With DFT-r2SCAN, we obtain for SrZrO3 (space group Cmcm) a zirconium 4d occupation number per atom of 1.8, a barycentre of the filled part of the Zr 4d band referenced to the valence band edge E$_{v}$ of -2.67 eV, an oxygen 2p occupation number per atom of 5.1 and a barycentre of the filled part of the O 2p band referenced to the valence band edge E$_{v}$ of -1.59 eV. Calculations on GaAl3PAs3 (space group Cm) (-0.5% biaxial strain in the (010) plane) with DFT-r2SCAN yield a mean atomic volume of 22 Å³/atom. With DFT-r2SCAN, we obtain for Cd$_{4}$S$_{2}$SeTe (space group P3m1, trigonal) a softest optical mode frequency at q = 0 (negative if unstable) of 24.31 cm⁻¹, a direction-averaged lattice contribution to the thermal conductivity at 300 K of 3.929 W/m-K, a κ$_{ph}$(300 K) perpendicular to the c axis of 4.287 W/m-K, a lattice thermal conductivity in the c direction at 300 K of 3.212 W/m-K and an average lattice thermal conductivity of the isotopically pure crystal at 300 K of 3.995 W/m-K. With r2SCAN+rVV10, we obtain for C$_{6}$H$_{4}$N$_{2}$O$_{6}$ (space group P2$_{1}$/c, monoclinic) a m$_{e}$* of 13.00 m₀. Calculations on Nb6CrRu (space group I4/mmm) with DFT-r2SCAN yield a computed band gap of 0.0 eV. With r2SCAN+rVV10, we obtain for CaLa5S6 (space group C2/m) a mean Bader charge on calcium atoms of 1.46 e, a mean Bader charge on lanthanum atoms of 1.59 e and a mean Bader charge on sulfur atoms of -1.56 e. Calculations on a hexagonal MoS$_{2}$(0001)/cubic GaAs(110) junction with r2SCAN+rVV10 with HSE06 band edges yield a valence band offset (MoS$_{2}$ relative to GaAs) of -0.496 eV and a conduction band offset (MoS$_{2}$ relative to GaAs) of -0.356 eV. Calculations on CsNdZnTe$_{3}$ (space group Cmcm, orthorhombic) (T = 300 K) with r2SCAN+rVV10 yield an a-axis lattice thermal conductivity of a single 100 nm grain of 1.3 W/m-K, a lattice contribution to the thermal conductivity along b within one grain of size 100 nm of 0.33 W/m-K and a lattice thermal conductivity κ$_{L}$ of an individual 100 nm crystallite along the c axis of 0.78 W/m-K. Calculations on the (100) surface of WMoCr (space group P4/nmm) (4.6 Å film) with HSE12s+SOC (remark: doubtful: it includes the strain energy of another functional's geometry) yield a surface energy σ of 4.0 J m-2. Calculations on LiGa(NH$_{2}$)$_{4}$ (space group P2$_{1}$, monoclinic) with r2SCAN+rVV10 yield a dE_g/dP of 124 meV/GPa, a computed hydrostatic deformation potential of the gap (dE_g/dlnV) of -1.98 eV, a computed direct-gap volume deformation potential a$_{V}$ of -1.98 eV and a bulk modulus under hydrostatic loading of 15.9 GPa. With DFT-PBEsol, we obtain for Sc2LiGa3 (space group P3m1) a single-crystal elastic constant C33 of 126.4 GPa, a single-crystal elastic constant C44 of 66.87 GPa, a Poisson's ratio (Voigt–Reuss–Hill average) of 0.200, a longitudinal wave speed c$_{L}$ in a polycrystal of 5.525 km/s, a transverse sound velocity v$_{t}$ of the polycrystalline aggregate of 3.382 km/s and a Debye characteristic temperature from elastic data of 429.4 K. With DFT-r2SCAN, we obtain for SrCu$_{2}$BSe$_{4}$ (space group I$\bar{4}$2m, tetragonal) a formation energy of -0.7 eV per atom.